Simulation summary

At the GGA-PBEsol level, Bi2SbSe4 (space group Imma) shows a cell volume of 805.7 Å³ and a number of formula units Z of 4. At the AM05 level, β-titanium shows a cell volume V of 33.10 Å³ and a number of atoms in the cell of 2. At the PET-OMat-S (machine-learned potential) level, Pt3Ni5Ge2Si2 (space group P3m1) shows a cell volume of 161.2 Å³ and a number of atoms in the cell of 12. According to r²SCAN, Mg4RhZn (space group P4/mmm) has a volume of the conventional unit cell of 106.8 Å³ and a number of atoms in the cell of 6. At the r²SCAN level, Na3BaGe3 (space group C2/m) shows a cell volume V (28 atoms) of 810.0 Å³. At the r²SCAN+rVV10 level, W2Te3 (space group Cm) shows a cell volume (Z = 32) of 4010 Å³ and a volume per atom of 25.06 Å³. According to sX-LDA, hexagonal gallium monosulfide has a cell volume of 169.5 Å³ and a number of atoms in the cell of 8. According to HSE, CuFeRh2O5 (space group P-6m2) has a cell volume V (Z = 1) of 100.7 Å³. According to r²SCAN, Ca4SOF4 (space group C2/m) has a unit cell volume of 310.5 Å³, a number of atoms in the cell of 20 and a volume per atom of 15.52 Å³. At the PET-OMat-S (machine-learned potential) level, Zr5TiN6 (space group Pmmm) shows a cell volume V of 141.1 Å³, a number of formula units Z of 1 and a volume per atom of 11.76 Å³. According to r²SCAN, Pd8Te (space group I4/mmm) has a unit cell volume (18 atoms) of 280.3 Å³. According to GGA-PBEsol, Mg2VSb3 (space group Cmcm) has a conventional cell volume (Z = 4) of 626.2 Å³. At the HSE06+D3 level, IBr3 (space group P-1) shows a volume of the unit cell (8 atoms) of 308.6 Å³. According to r²SCAN, zinc hexafluorostannate (ZnSnF6) (space group R-3) has a cell volume V (hexagonal axes) of 318.5 Å³ and a number of atoms in the cell of 24. According to r²SCAN, Cs4NaPbNS3 (space group C2/m) has a unit cell volume (40 atoms) of 1580 Å³ and a volume per atom of 39.49 Å³. According to r²SCAN, Y4PdPt5 (space group C2/m) has a cell volume of 408.2 Å³, a number of formula units Z of 2 and a volume per atom of 20.41 Å³. At the GGA-PBE level, Y2CH2 (space group P-3m1) shows a volume of the unit cell (5 atoms) of 69.85 Å³. According to r²SCAN, BaCa2LaCu (space group P4/mmm) has a unit cell volume of 198.0 Å³, a number of atoms in the cell of 5 and a volume per atom of 39.61 Å³. According to GGA-PBEsol, sinoite (disilicon dinitride oxide) has a conventional cell volume (20 atoms) of 239.5 Å³. According to GGA-PBEsol, CdPtF6 (space group R-3m) (remark: doubtful) has a unit cell volume (hexagonal axes, Z = 3) of 386.9 Å³. At the r²SCAN level, CaFe2Al (space group Pmma) shows a volume of the unit cell of 146.6 Å³ and a number of atoms in the cell of 8. According to SevenNet-0 (machine-learned potential), CdSc2O4 (space group Fd-3m) has a volume of the unit cell of 752.1 Å³ and a number of formula units Z of 8. At the rev-vdW-DF2 level, TaMo3SSe7 (space group Pm) shows a cell volume (Z = 1) of 245.7 Å³. According to SevenNet-0 (machine-learned potential), Ba2BiTaO6 (space group R-3) has a cell volume V (hexagonal axes) of 487.5 Å³, a number of atoms in the cell of 30 and a volume per atom of 16.25 Å³.